Computed values

Compound, Symmetry, Case, Functional, Remark, Result, experiment
LiScP2O7, P21, -, r2SCAN meta-GGA, signs depend on the cell's orientation, r41 Pockels coefficient -0.38 pm/V; r12 Pockels coefficient -0.31 pm/V, -
trigonal BaLaPd2P2, P-3m1, 1.5 GPa, HSE06 hybrid DFT, -, frequency of the lowest Γ-point optical mode (negative values denote imaginary frequencies) 70.99 cm-1, -
B-type pentoxide-structured Ta2O5(110) covered by Sb(0001), -, -, r2SCAN+rVV10, this method failed a lab check: a work of adhesion's change between two substrates, work of interfacial separation per unit area 0.39 J m-2; W_adh (upper limit 2 × metal surface energy) 0.39 J m-2; contact angle θ 74 degrees, -
FeB-type LaCu(0 0 1) surface, -, "outermost layer LaCu, subsurface LaCu", r2SCAN meta-GGA, -, out-of-plane displacement of outer lanthanum atoms (positive away from the slab centre) -0.14 Å; out-of-plane displacement of outer copper atoms (positive away from the slab centre) -0.28 Å, -
orthorhombic Li3AlCrO5, Pna2_1, -, r2SCAN+U, -, density 2.89 g/cc; signed distance to the hull of all other phases (positive above) 58 meV per atom, -
trigonal CsKNaSb, P-3m1, -, HSE06 hybrid DFT, -, lattice constant a 5.700 Å; c 11.97 Å; density 3.123 g/cc; mean nearest-neighbour (NN) spacing 3.533 Å; smallest first-neighbour distance of cesium 3.858 Å; longest center-to-vertex distance in the Cs coordination polyhedron 4.423 Å, -
Na2MnSnS4, I-4, -, HSE06 hybrid DFT, -, theoretical electronic band gap 2.77 eV, "NaSn0.5Mn0.5S2 (alloy, trigonal, R-3m): band gap = 0.7 eV"
I4/mmm TaNi2(001) on R-3m AgScO2(01-12), -, -, r2SCAN+rVV10, this method failed a lab check: work of separation, interface separation energy 2.57 J m-2, -
tetragonal Li2SrSiTe4, I-42m, -, r2SCAN+rVV10, -, electron effective mass in the ab plane 0.36 mₑ; effective electron mass in the c direction 0.30 mₑ, -
CaMgPd2Ga2, P-3m1, -, r2SCAN meta-GGA, -, K_0 73 GPa, -
monoclinic Cs4Fe2O5, C2/c, -, r2SCAN+U and HSE06, -, clamped-ion dielectric permittivity ε(∞) 3.28; index of refraction 1.81; birefringence Δn 0.147; optical reflectivity at photon energies below E_g 0.083; electronic polarizability α_e 25.7 Å³ per formula unit; highest polar LO phonon frequency 735 cm-1, -
tetragonal lithium hexafluoroiridate(IV) (Li2IrF6), P4_2/mnm, -, r2SCAN shifted to the HSE06 gap, -, static index of refraction (electronic only) 1.64; clamped-ion dielectric permittivity ε(∞) 2.69; index of refraction n for 589 nm light 1.78; optical birefringence (λ → ∞) 0.057; optical birefringence at 589 nm 0.204; direct optical absorption onset E_onset at 1 μm⁻¹ 2.12 eV, -
monoclinic Sr2SnO2Se2, C2/m, -, r2SCAN meta-GGA, -, "Sr rms displacement from equilibrium along a, ⟨u_a²⟩^(1/2), at 298 K 0.099 Å; b-axis RMS displacement of Sr at 298 K 0.094 Å; √⟨u_c²⟩ of Sr at 298 K 0.099 Å; Sn rms displacement from equilibrium along a, ⟨u_a²⟩^(1/2), at 298 K 0.071 Å; b-axis RMS displacement of Sn at 298 K 0.095 Å; √⟨u_c²⟩ of Sn at 298 K 0.100 Å", -
Ti5Fe4Ga, P4/mmm, -, r2SCAN with spin–orbit coupling, -, net spin magnetization 0.15 T, -
triclinic SrSi7P10, P1, -, r2SCAN meta-GGA, -, single-crystal elastic constant C24 -5.7 GPa; single-crystal elastic constant C25 4.8 GPa; single-crystal elastic constant C26 13.5 GPa; single-crystal elastic constant C34 4.0 GPa; single-crystal elastic constant C35 11.6 GPa; single-crystal elastic constant C36 -10.4 GPa, -
α-aluminum oxide, R-3c, H–La defect pair (H_i–La_Al), HSE06 hybrid DFT, the host may rearrange around La_Al–H_i(+3), pair binding energy for (La_Al–H_i)^••• from La_Al^•• + H_i^• (positive means attraction) -0.15 eV, -
monoclinic C15H10CdO6, P2/c, "N substituting for O (N_O), Wyckoff site 4g, x = 0.07, y = 0.16, z = 0.97", r2SCAN+rVV10 with HSE06 band edges, -, E(0/-) - E_VBM 1.74 eV; E_CBM - E(0/-) 1.57 eV, -
orthorhombic Ca2Zn2Si3, Cmcm, -, r2SCAN meta-GGA, -, absorptive part ε_2 of the interband dielectric function averaged from 800 to 2500 nm 20, -
monoclinic BaSr4O5, C2/m, -, r2SCAN meta-GGA, -, √⟨u²⟩ per Cartesian component for Ba at 298 K 0.084 Å; √⟨u²⟩ per Cartesian component for Sr at 298 K 0.080 Å; √⟨u²⟩ per Cartesian component for O at 298 K 0.093 Å, -
K3PaSn2S6, C2/m, "Zr on Pa's site, in the growth that favours it most", r2SCAN+rVV10 with HSE06 band edges, -, formation energy in the +1 charge state with the Fermi level at the valence band maximum 1.63 eV; formation energy in the 0 charge state with the Fermi level at the valence band maximum 0.92 eV; formation energy in the -1 charge state with the Fermi level at the valence band maximum 0.94 eV, -
tetragonal BaSr2In2, P4/mbm, -, r2SCAN meta-GGA, -, 5p orbital population per Ba atom (occupied states) 6.0; occupied Ba 5p band centre relative to E_F -14.34 eV; 5s orbital population per In atom (occupied states) 1.6; occupied In 5s band centre relative to E_F -5.10 eV; 5p orbital population per In atom (occupied states) 3.0; occupied In 5p band centre relative to E_F -1.08 eV, -
monoclinic CoAuSe4, P2/m, -, r2SCAN meta-GGA, -, G 37.6 GPa; E 90.9 GPa; Poisson's ratio σ 0.21; density 7.56 g/cc; bulk modulus (K) 48.4 GPa; A_U 1.0, -
BaCuScS3, Cmcm, electrons, HSE06 with spin–orbit coupling, -, "S (900 K, doping 1e+18 cm⁻³) -590 μV K⁻¹; S (900 K, doping 1e+19 cm⁻³) -393 μV K⁻¹; S (900 K, doping 1e+20 cm⁻³) -204 μV K⁻¹; S (900 K, doping 1e+21 cm⁻³) -67 μV K⁻¹", -
B-terminated aluminium diboride-structured MgB2(10−14) covered by NiAl(110), -, -, r2SCAN+rVV10, -, work of interfacial separation per unit area 2.19 J m-2; W_adh (upper limit 2 × metal surface energy) 2.19 J m-2; contact angle θ 84 degrees; interfacial separation 1.39 Å, -